Computed values

## AuLa2 [C2/m]
DFT-r2SCAN results
unit cell volume: 367.2 Å³
number of atoms in the cell: 12
volume per atom: 30.60 Å³

## Mn2YbGe2 [I4/mmm]
DFT-r2SCAN results
conventional cell volume (Z = 2): 182.1 Å³

## InMo3C2 [P63/mmc]
DFT-r2SCAN results
volume of the unit cell (Z = 2): 158.8 Å³

## Cr3Au5 [Cmmm]
DFT-HSE06 results
remark: not the ground state
cell volume: 277.7 Å³
number of formula units Z: 2

## AuBiSCl2 [Cmcm]
r2SCAN+D3 results
cell volume (20 atoms): 479.8 Å³

## Fr3Cs2HBr4 [C2/m]
DFT-PBEsol results
volume of the conventional unit cell (Z = 2): 909.9 Å³

## Al2PdCuTa2 [C2/m]
mBEEF results
volume of the conventional unit cell (12 atoms): 175.1 Å³

## EuPO3 [P21/c]
DFT-r2SCAN results
cell volume: 302.4 Å³
number of atoms in the cell: 20

## ErAl3 [Pm-3m]
DFT-r2SCAN results
unit-cell volume: 74.36 Å³
number of atoms in the cell: 4

## Zr2P2S [P-3m1]
PET-MAD-S 1.6 (machine-learned potential) results
unit cell volume: 98.45 Å³
number of atoms in the cell: 5

## NbSnS2 [P63/mmc]
optB86b-vdW results
volume of the conventional unit cell (8 atoms): 167.2 Å³

## CuK3F5 [P-1]
DFT-r2SCAN results
volume of the conventional unit cell: 294.8 Å³
number of formula units Z: 2

## B4NPAs2 [Pm]
DFT-PBEsol results
cell volume V: 87.57 Å³
number of atoms in the cell: 8
volume per atom: 10.95 Å³

## Rb2HOCl [P21/m]
optPBE-vdW results
unit cell volume: 246.1 Å³
number of atoms in the cell: 10

## fluorite-type CoSi2
DFT-PBE results
conventional cell volume: 153.7 Å³
number of formula units Z: 4
volume per atom: 12.81 Å³

## AlCrTiC [P-6m2]
DFT-r2SCAN results
cell volume V: 100.5 Å³
number of atoms in the cell: 8

## Bi2Ge5Te8 [P-3m1]
r2SCAN+rVV10 results
cell volume: 436.4 Å³
number of formula units Z: 1
volume per atom: 29.09 Å³

## TaHfN2 [P63/mmc]
DFT-PBEsol results
unit cell volume (8 atoms): 87.03 Å³
volume per atom: 10.88 Å³

## LaN [F-43m]
DFT-r2SCAN results
volume of the unit cell (Z = 4): 175.8 Å³
volume per atom: 21.97 Å³

## AgSbO3 [Pnn2]
r2SCANh results
unit cell volume (Z = 12): 820.8 Å³
volume per atom: 13.68 Å³

## Ni5Nb [F-43m]
DFT-HSE06 results
unit cell volume (Z = 4): 276.7 Å³

## Sn2NiOsNb2 [I-42d]
DFT-r2SCAN results
volume of the conventional unit cell: 454.8 Å³
number of formula units Z: 4
volume per atom: 18.95 Å³

## zinc-blende SiGe
PW91 results
conventional cell volume (8 atoms): 176.4 Å³

## Co5Si2B [I4/mcm]
DFT-r2SCAN results
conventional cell volume: 317.4 Å³
number of atoms in the cell: 32